First-principles data

formula	symmetry	case	functional	result
CuRh0.267Ga0.733O2	R-3m, No. 166	random-alloy phase	r²SCAN	average Ga–O nearest-neighbor distance 1.99 Å; average Rh–O nearest-neighbor distance 2.04 Å
Al0.633Ru0.367P	F-43m	random alloy	r²SCAN	average Al–P nearest-neighbor distance 2.37 Å; average Ru–P nearest-neighbor distance 2.27 Å
MoTe1.267Se0.733	P63/mmc, No. 194	random-alloy phase	r2SCAN+rVV10	average Mo–Se nearest-neighbor distance 2.54 Å; average Mo–Te nearest-neighbor distance 2.72 Å
Pb0.5Mn0.5Se	Fm-3m	random alloy	r2SCAN+rVV10	average Pb–Se nearest-neighbor distance 3.04 Å; average Mn–Se nearest-neighbor distance 2.82 Å
Sm0.5Hf0.5N	Fm-3m, No. 225	random-alloy phase	r²SCAN	average Hf–N nearest-neighbor distance 2.31 Å; average Sm–N nearest-neighbor distance 2.47 Å
Sr0.629Ba0.371O2	I4/mmm	random alloy	r²SCAN	average Sr–O nearest-neighbor distance 2.68 Å; average Ba–O nearest-neighbor distance 2.76 Å
MgV1.75Al0.25O4	I41/a	random alloy	r2SCAN+U	average V–O nearest-neighbor distance 2.03 Å; average Al–O nearest-neighbor distance 1.92 Å
CuGa0.125B0.875Se2	I-42d	random alloy	r²SCAN	average Ga–Se nearest-neighbor distance 2.37 Å; average B–Se nearest-neighbor distance 2.10 Å